According to r²SCAN, the oxygen 1s core state in O₅PTa in Pnma (reference: IrO2, in space group 136) has a BE relative to the VBM of 529.19 eV, a XPS binding energy shift of -0.81 eV, a core-level shift in the initial-state approximation of -3.17 eV and a BE shift due to core-hole screening of 2.36 eV.

According to GGA-PBEsol, Ca₂LaNaSe₄ in Cmmm has a calculated lowest direct bandgap of 1.930 eV.

At the r²SCAN level, Hf₃Ni₅ in Cmcm shows an average Bader volume per Hf atom of 13.4 Å³ and an average Bader volume per Ni atom of 14.9 Å³.

According to r²SCAN+rVV10, P21/c Mg3P2O8(011) on P63/mmc MoSe2(0001) has a work of separation of 0.182 J m-2, a minimum interfacial distance of 2.84 Å and a dipole-induced potential shift at the interface of 0.0946 eV.